Computed values

compound	space group	measured	functional	remark	ΔHf [eV per atom]
orthorhombic Zn6Rh5	Immm	-	DFT-r2SCAN	-	-0.38
2H-WSe2	P63/mmc	formation enthalpy -185.5 kJ/mol (powder, 298.15 K, fluorine combustion calorimetry)	r2SCAN, corrected for spin-orbit coupling	-	-0.59
CdZn6S7	R3m	-	MACE-MPA-0 (machine-learned potential)	-	-0.78
tetragonal AlNi3Ca2Ge4	P-4m2	-	DFT-r2SCAN	-	-0.53
orthorhombic In3BP3Sb	Amm2	-	DFT-PBEsol	-	-0.01
MgFeGa	Cmcm	-	DFT-r2SCAN	-	-0.14
rhombohedral IrCo2Sc4	R-3m	-	DFT-r2SCAN	-	-0.41
trigonal AlCuNiHf	P-3m1	-	RPA@r2SCAN	-	-0.47
TiO3	R-3m	-	DFT-HSE06	doubtful: it includes the strain energy of another functional's geometry	-1.59
cubic Zr3YN4	Pm-3m	-	OFR2	-	-1.96
trigonal scandium monoboride (ScB)	P3m1	-	DFT-r2SCAN	-	-0.43
cubic rubidium perchlorate	F-43m	RbClO4 (Pnma): formation enthalpy -434.4 kJ/mol (298.15 K)	DFT-r2SCAN	-	-0.71
orthorhombic ScLu3S3O4	Amm2	-	DFT-PBEsol	-	-2.88
NH4MnBr3	P63	-	r2SCAN+U+rVV10	-	-0.81
rutile stannic oxide	-	formation enthalpy -580.7 kJ/mol (tetragonal, 298 K)	PBE0	-	-1.70
cubic CuAt	F-43m	-	HSE06+D3	-	-0.07
cubic BaRaGe	F-43m	-	DFT-r2SCAN	-	-0.52
orthorhombic TaZr14Sc	Amm2	-	DFT-r2SCAN	-	0.08
body-centered orthorhombic beryllium hydride	-	BeH2 (amorphous): formation enthalpy -19 kJ/mol	BLYP	-	-0.19
orthorhombic zirconium pentatelluride (ZrTe5)	Cmcm	-	r2SCAN+rVV10	-	-0.57
tetragonal InHg2AgS4	I-42m	-	BEEF-vdW	-	-0.27
tetragonal Sn8IrCa2	P4/mmm	-	DFT-r2SCAN	-	-0.30
trigonal Bi2CuNi	P-3m1	-	DFT-r2SCAN	-	0.06
tetragonal Sc4GeTe4	I4/m	-	DFT-r2SCAN	-	-1.20